Formula, Space group, Functional, Result
monoclinic Br6Cs2KLa, P2_1/c, r2SCAN+rVV10, E above hull 27 meV per atom; cohesive energy per atom 3.70 eV/atom; crystallographic density Dx 3.76 g/cm^3
pyrochlore F6Hg2Ni2S, -, r2SCAN+U, E above hull 0.0 meV per atom; crystallographic density Dx 7.14 g/cm^3; formation enthalpy with spin-orbit coupling -1.800 eV/atom
monoclinic C4H10Cl2NOP, P2_1/c, r2SCAN+rVV10, E above hull 101 meV per atom; cohesive energy per atom 4.04 eV/atom; crystallographic density Dx 1.54 g/cm^3
trigonal ordered Cs0.5Rb1.5OsO4, P-3m1, r2SCAN meta-GGA, E above hull 89 meV per atom; cohesive energy per atom 4.46 eV/atom; crystallographic density Dx 4.82 g/cm^3; formation enthalpy with spin-orbit coupling -1.470 eV/atom
tetragonal O12Rb2SrV4, P4/nbm, r2SCAN meta-GGA, E above hull 2 meV per atom; cohesive energy per atom 5.64 eV/atom; crystallographic density Dx 3.23 g/cm^3
triclinic Cu3MnO14V4, P1, r2SCAN+U, E above hull 5 meV per atom; crystallographic density Dx 3.77 g/cm^3
trigonal IMgO6Tl, P312, r2SCAN meta-GGA, E above hull 0.0 meV per atom; cohesive energy per atom 3.52 eV/atom; crystallographic density Dx 6.87 g/cm^3; formation enthalpy with spin-orbit coupling -1.045 eV/atom
Cs3SbS3, P213, r2SCAN+rVV10, E above hull 0.0 meV per atom; cohesive energy per atom 3.24 eV/atom; crystallographic density Dx 3.84 g/cm^3; formation enthalpy with spin-orbit coupling -1.191 eV/atom
monoclinic Cs2S6Sc2Ti, C2/m, r2SCAN+rVV10, E above hull 29 meV per atom; cohesive energy per atom 4.93 eV/atom; crystallographic density Dx 3.45 g/cm^3
C8H12BiCu2I5N4, P-1, r2SCAN+rVV10, E above hull 209 meV per atom; cohesive energy per atom 4.08 eV/atom; crystallographic density Dx 3.55 g/cm^3; formation enthalpy with spin-orbit coupling -0.104 eV/atom
monoclinic AlAsIn2Se3, Cm, r2SCAN+rVV10, E above hull 34 meV per atom; cohesive energy per atom 3.56 eV/atom; crystallographic density Dx 4.96 g/cm^3
monoclinic K3Pa2PuSe6, C2/m, r2SCAN+rVV10, E above hull 19 meV per atom; cohesive energy per atom 4.69 eV/atom; crystallographic density Dx 6.14 g/cm^3; formation enthalpy with spin-orbit coupling -1.647 eV/atom